Computed values

YAg (Pm-3m, #221) by r2SCAN meta-GGA -> imaginary part of the dielectric constant due to interband transitions at 3 eV 5.6, imaginary part of the dielectric constant due to interband transitions at 5 eV 5.3